Computed values

## Fm-3m Au(110) on Ia-3 In2O3(110)
r²SCAN+rVV10 with HSE06 band edges results
remark: this method failed a lab check: a barrier's change between two metals on one substrate
electron barrier: 0.175 eV
hole barrier: 2.43 eV

## W (110) coating on β-gallia-structured Ga₂O₃ (010)
r²SCAN+rVV10 with HSE06 band edges results
remark: the interface didn't stay intact
electron barrier: 0.29 eV
expt.: W on Ga2O3 (β): Schottky barrier for electrons = 1.05 eV (unintentionally doped, e-beam evaporated contact, ideality factor 2.68, I-V)

## Si (111)/Rh₂Si interface, with P segregation
r²SCAN with HSE06 band edges results
remark: this method failed its lab check
electron barrier: 0.49 eV
hole barrier: 0.63 eV

## Hf (0001) coating on polar orthorhombic hafnia-structured HfO₂ (110)
r²SCAN+rVV10 with HSE06 band edges results
electron barrier: 1.44 eV
expt.: Hf on HfO2: Schottky barrier for electrons = 2.15 eV (passive or anodic film on its parent metal, in electrolyte, internal photoemission)